DFT results

| Compound | Symmetry | Theory | Result |
|---|---|---|---|
| Ba₂MgAu₄In₃ | #115 | DFT-r2SCAN | unit cell volume (10 atoms) 262.0 Å³ |
| NbCoPtAl | Pmmm | MACE-MPA-0 (machine-learned potential) | unit cell volume 57.63 Å³; number of atoms in the cell 4 |
| L11 NiCu | - | DFT-PBEsol | unit cell volume (hexagonal axes) 64.62 Å³; number of atoms in the cell 6 |
| PbZrO3 | R3c | r²SCAN+rVV10 | unit cell volume (hexagonal axes) 429.6 Å³; number of formula units Z 6; volume per atom 14.32 Å³ |
| CdHgTe₂ | #115 | DFT-PBEsol | unit cell volume 137.7 Å³; number of atoms in the cell 4; volume per atom 34.42 Å³ |
| MgZnSe₂ | #115 | DFT-PBEsol | unit cell volume 193.5 Å³; number of atoms in the cell 8 |
| CaNi₂As₂ | #139 | DFT-PBE | unit cell volume (Z = 2) 168.1 Å³ |
| Sc₂Se₂Te | #160 | PBE+D3(BJ) | unit cell volume (hexagonal axes, Z = 3) 370.0 Å³ |
| IrCu | #70 | DFT-r2SCAN | unit cell volume 207.7 Å³; number of formula units Z 8; volume per atom 12.98 Å³ |
| Ge3Si | P-3m1 | GFN1-xTB (tight binding) | unit cell volume 189.7 Å³; number of formula units Z 2 |
| MnNi₂O₄ | #227 | PET-OMat-S (machine-learned potential) | unit cell volume (56 atoms) 591.2 Å³ |
| Nb₂PtSi₂ | #12 | DFT-r2SCAN | unit cell volume 310.2 Å³; number of formula units Z 4; volume per atom 15.51 Å³ |